Calculated properties

r2SCAN gives Th₈C (thorium carbide) (Fm-3m, No. 225) a unit cell volume of 1066 Å³ and a number of atoms in the cell of 36.
EAM (force field) gives dhcp aluminium a unit cell volume (4 atoms) of 66.44 Å³.
SevenNet-0 (machine-learned potential) predicts that Be₄CdS₅ (beryllium cadmium sulfide) (I-4m2, No. 119) has a unit cell volume (20 atoms) of 327.6 Å³ and a volume per atom of 16.38 Å³.
PBEsol gives PtNiCu₆ intermetallic (P4/mmm, No. 123) a unit cell volume of 93.57 Å³ and a number of atoms in the cell of 8.
r²SCAN+rVV10 gives CsMnAs (cesium manganese arsenide) (P4/nmm, No. 129) a unit cell volume of 169.1 Å³ and a number of formula units Z of 2.
MACE-MPA-0 (machine-learned potential) gives Cu₃Al₅ intermetallic (Pmmm, No. 47) a unit cell volume (Z = 1) of 113.9 Å³.
PBEsol predicts that NiAgIn4 (I422) has a unit cell volume (12 atoms) of 237.4 Å³.
PET-OMat-S+D3(BJ) (machine-learned potential) gives HfTi3O8 (I-42m) a unit cell volume of 244.5 Å³ and a number of formula units Z of 2.